DFT results

1. CsNpV2O8 [C2/m, monoclinic]: r2SCAN+U electrons per atom (filled shells, Cs 5p) 6.0, band centre from the valence band top (filled shells, Cs 5p) -6.58 eV, electrons per atom (filled shells, Np 6d) 1.5, band centre from the valence band top (filled shells, Np 6d) -4.04 eV, electrons per atom (filled shells, Np 5f) 3.5, band centre from the valence band top (filled shells, Np 5f) -1.91 eV
2. chalcopyrite CdSiAs2 [I-42d], neutral Cd vacancy, Cd-rich: r2SCAN formation energy 2.29 eV
3. RbFeS2 [C2/c, monoclinic]: r2SCAN+rVV10 highest phonon frequency 399 cm-1, highest longitudinal phonon frequency at gamma 398 cm-1, mean phonon frequency 185 cm-1, Debye temperature of the mean phonon frequency 356 K, widest phonon gap 50 cm-1, zero point energy 34.5 meV/atom
4. K2AgCoF6 [Immm, orthorhombic]: r2SCAN+U energy above hull 12 meV/atom
5. InGeSb2 [R-3m, rhombohedral]: PBEsol bulk modulus 62 GPa
6. Zn2TaN3 [Cmc21, orthorhombic], n-type conduction: HSE06 + spin-orbit coupling highest power factor over relaxation time (300 K) 5.7 ×10¹⁰ W/(m K² s), highest power factor over relaxation time (600 K) 19 ×10¹⁰ W/(m K² s), highest power factor over relaxation time (900 K) 34 ×10¹⁰ W/(m K² s)
7. CuAu-I ordered InGaAs2, complex formed by a Sn atom occupying an In lattice site and a Zn atom occupying a Ga lattice site, ordered arrangement of the alloy atoms: r2SCAN binding energy (positive if they attract) (Sn_In(+1) + Zn_Ga(-1) → Sn_In–Zn_Ga(0)) 0.27 eV
8. FrRa2Cr2F11 [I4/mmm, tetragonal]: r2SCAN+U electron effective mass 5.90 electron masses
9. LaGaOS2 [Pca21], at 300 K: r2SCAN median free path (heat carriers) 43 nm, median speed (heat carriers) 2.4 km/s, median lifetime (heat carriers) 17 ps
10. TbPt2Al [Pnma, orthorhombic]: r2SCAN (remark: 4f moments left out) magnetic moment 0.00 μB per atom
11. Ti2Rh5ZnB2 [P4/mbm, tetragonal]: r2SCAN formation energy -0.75 eV per atom
12. Ta3Sb [Pm-3n], spin-orbit: if heavy: Ziman's formula (on r2SCAN's electron-phonon coupling, with PBEsol's spin-orbit correction) rise of the phonon-limited resistivity with temperature at 300 K in r2SCAN, with any correction for spin-orbit coupling 0.355 % per K
13. Na2PbPuCl8 [P2/m]: r2SCAN+U energy above hull 42 meV/atom, density 3.68 g/cm³
14. Zn11Sn [I41/amd, tetragonal]: r2SCAN width of hyperbolic range 0.00 eV, mean interband ε2 from 800 to 2500 nm 116
15. La3NpO7 [P-1, triclinic]: r2SCAN+U volume 16.2 Å³ per atom
16. melt-quenched amorphous silicon-boron-carbon (19 at.% Si, 28 at.% B and 53 at.% C, density 2.455 g/cm³): r2SCAN+rVV10 (remark: a learned potential made the glass) harmonic heat capacity (100 K) 0.161 J/(g K), harmonic heat capacity (150 K) 0.343 J/(g K), harmonic heat capacity (200 K) 0.532 J/(g K), harmonic heat capacity (250 K) 0.705 J/(g K), harmonic heat capacity (300 K) 0.856 J/(g K), harmonic heat capacity (400 K) 1.09 J/(g K)